Calculated properties

Ru3Mo4 in I4/mmm | MACE-MPA-0 (machine-learned potential) (remark: doubtful: it relaxed to a cell whose proportions differ from the given one's by over 8%) | formation energy: 0.2 eV atom⁻¹
molybdenum diselenide (0001) deposited on yttrium orthosilicate (20-1) | r²SCAN+rVV10 with HSE06 band edges | valence band step from Y2SiO5 to MoSe2: 1.80 eV | conduction band step from Y2SiO5 to MoSe2: -3.35 eV
ordered Ga0.75Al0.25P in #215 | r²SCAN | rms displacement of Al along one axis at 0 K: 5.0 pm | rms displacement of Al along one axis at 300 K: 8.1 pm | rms displacement of P along one axis at 0 K: 4.6 pm | rms displacement of P along one axis at 300 K: 7.7 pm | rms displacement of Ga along one axis at 0 K: 4.2 pm | rms displacement of Ga along one axis at 300 K: 8.2 pm
EuAmZrVO6 in #8 | r²SCAN+U | worst-axis resistivity scaling figure of merit ρ0 × λ: 143 ×10⁻¹⁶ Ω m² | degree of spin polarization of the current: 100 %